Simulation summary

Rb2TeBr6 (rubidium hexabromotellurate(IV)) (I4/m) was studied in DFT (PBEsol), where its unit cell volume (18 atoms) equals 617.7 Å³ and its volume per atom equals 34.31 Å³.
Within PBE+D3, CsCl-type iron monoaluminide is found to have a unit cell volume (Z = 1) of 23.00 Å³.
PbIn2S4 (Fd-3m) was studied in r2SCAN+rVV10, where its unit cell volume (56 atoms) equals 1445 Å³.
Within DFT (PBEsol), ZrNiAl-type GdPdAl is found to have a unit cell volume (Z = 3) of 177.0 Å³.
Within r2SCAN+U, CsNpI6 (R-3m) is found to have a unit cell volume (hexagonal axes, 24 atoms) of 1171 Å³.
Within r2SCAN+rVV10, zinc-blende BePo (F-43m) is found to have a unit cell volume (Z = 4) of 200.4 Å³.
CeIn3 (Pm-3m) was studied in AM05, where its unit cell volume (4 atoms) equals 98.92 Å³.
Within r2SCAN meta-GGA, Ti2Ge3As (Cmcm) is found to have a unit cell volume (Z = 4) of 392.6 Å³ and a volume per atom of 16.36 Å³.
Y2SbTe (R3m) was studied in r2SCAN+rVV10, where its unit cell volume (hexagonal axes, 12 atoms) equals 356.0 Å³.
Li2Ti3O7 (P21/m) was studied in HSE06 hybrid DFT, where its unit cell volume (24 atoms) equals 260.4 Å³.
Within r2SCAN meta-GGA, NbPd2 (Immm) is found to have a unit cell volume of 93.48 Å³ and a number of atoms in the cell of 6.
Mn2N3 (P-3m1) was studied in r2SCAN meta-GGA, where its unit cell volume equals 58.20 Å³ and its number of atoms in the cell equals 5.
Within PET-OMat-S (machine-learned potential), In2GaAs3 (C2/m) is found to have a unit cell volume of 555.4 Å³ and a number of formula units Z of 4.
cubic zinc monosulfide was studied in DFT-LDA, where its unit cell volume (8 atoms) equals 147.6 Å³.
NaLi2TaS4 (I-42m) was studied in r2SCAN meta-GGA, where its unit cell volume equals 373.4 Å³, its number of atoms in the cell equals 16 and its volume per atom equals 23.34 Å³.
Within HISS, Ti4Ni3PtGe4 (P-43m) is found to have a unit cell volume of 182.2 Å³ and a number of atoms in the cell of 12.
D022 VNi3 was studied in CHGNet 0.3.0 (machine-learned potential), where its unit cell volume (Z = 2) equals 89.18 Å³.
Within r2SCAN meta-GGA, Fe2V2O7 (P-1) is found to have a unit cell volume of 223.1 Å³, a number of formula units Z of 2 and a volume per atom of 10.14 Å³.
Within r2SCAN meta-GGA, Mo2SiO5 (P-1) is found to have a unit cell volume (32 atoms) of 356.8 Å³.
MgO (magnesium monoxide) (Fm-3m) was studied in r2SCAN meta-GGA, where its unit cell volume (Z = 4) equals 74.32 Å³.
HfTa3C4 (Pm-3m) was studied in DFT-LDA, where its unit cell volume equals 88.00 Å³, its number of atoms in the cell equals 8 and its volume per atom equals 11.00 Å³.
GaInN2 (P4/mmm) was studied in DFT (PBE), where its unit cell volume equals 46.46 Å³ and its number of formula units Z equals 1.
Ti4MoBi (C2/m) was studied in DFT (PBEsol), where its unit cell volume (12 atoms) equals 207.4 Å³.
Within HSE06 hybrid DFT, Ti2Nb2MoNi (P4mm) is found to have a unit cell volume of 94.21 Å³ and a number of atoms in the cell of 6.
TlAgSe2 (P-31m) was studied in DFT (PBEsol), where its unit cell volume (24 atoms) equals 655.7 Å³.
In2H2O2SeS (Pm) was studied in MACE-MPA-0 (machine-learned potential), where its unit cell volume equals 136.2 Å³ and its number of atoms in the cell equals 8.
Fe2GaGe (Fm-3m) was studied in HSE06 hybrid DFT, where its unit cell volume (Z = 4) equals 181.6 Å³.
Within r2SCAN meta-GGA, Cu2Ga4P2SeS3 (C2) is found to have a unit cell volume of 472.1 Å³ and a number of atoms in the cell of 24.
Within DFT (PBEsol), LaHfCu2 (P4/mmm) is found to have a unit cell volume of 77.56 Å³ and a number of atoms in the cell of 4.
ZrCuGeAs (P4/nmm) was studied in DFT (PBEsol), where its unit cell volume equals 129.4 Å³ and its number of atoms in the cell equals 8.
Within r2SCAN+rVV10, BaSr3Pt2 (C2/m) is found to have a unit cell volume of 945.4 Å³ and a number of atoms in the cell of 24.
Within r2SCAN+rVV10, B2P2H10 (P1) is found to have a unit cell volume (14 atoms) of 139.7 Å³.